{"compound": "Bi3TeBr7", "space_group": "P3m1", "method": "r²SCAN+rVV10", "electron density of states mass [m_e]": 0.52, "effective density of conduction states at 300 K [per cm³]": 9.5e+18, "distance to the next conduction band [eV]": 0.48, "hole mass [m_e]": 2.9, "hole density of states mass [m_e]": 3.7, "effective density of valence states at 300 K [per cm³]": 1.8e+20}
{"compound": "Zn5AgIr2Mg2", "space_group": "P4/mbm", "method": "r²SCAN", "states at the Fermi level [per eV per atom]": 0.22}
{"compound": "a-W58B37Co5", "method": "r²SCAN", "remark": "a learned potential made the glass", "density [g/cm³]": 15.6}
{"compound": "RhYTeO6", "space_group": "P-31c", "system": "at 300 K", "method": "r²SCAN", "lattice thermal conductivity [W/(m K)]": 14, "isotopically pure lattice thermal conductivity [W/(m K)]": 14, "lattice thermal conductivity in 100 nm grains [W/(m K)]": 8.0, "lattice thermal diffusivity [mm²/s]": 5.6, "isochoric heat capacity [MJ/(m³ K)]": 2.43, "heat capacity weighted anharmonic linewidth percent of frequency": 0.70}
{"compound": "La2GeS", "space_group": "I41/amd", "method": "r²SCAN", "magnetic moment [μB/atom]": 0.00}
{"compound": "MgZnO2", "space_group": "Pmn21", "system": "-0.8% biaxial strain in the (001) plane", "method": "r²SCAN+D4", "volume [Å³/atom]": 12.2}
{"compound": "Zr2Sb", "space_group": "I4/mmm", "method": "r²SCAN", "volume [Å³/atom]": 22.7}
{"compound": "orthorhombic LaAsTe(001)/cubic AlP(110) stack", "method": "r²SCAN+rVV10 with HSE06 band edges", "valence offset (film less substrate) [eV]": 1.32, "conduction offset (film less substrate) [eV]": -0.495}
{"compound": "MgAg2SiTe4", "space_group": "I-42m", "system": "at 300 K", "method": "r²SCAN+rVV10", "cubic forces at classical thermal displacements percent of harmonic": 23, "four phonon percent of heat carrying phonons scattering": 28, "tunnelling percent of conductivity": 10}
{"compound": "Sr3BaS4", "space_group": "Cmmm", "system": "at 300 K", "method": "r²SCAN+rVV10", "cubic forces at classical thermal displacements percent of harmonic": 18, "four phonon percent of heat carrying phonons scattering": 7, "tunnelling percent of conductivity": 2}
{"compound": "IrLiRb2I5Br", "space_group": "Cm", "method": "GGA-PBEsol", "formation energy [eV/atom]": -1.10}
{"compound": "Sn4S3SeTe4", "space_group": "Cm", "method": "OFR2", "density of states within about 0.4 eV of the Fermi level [states/eV per atom]": 0.365}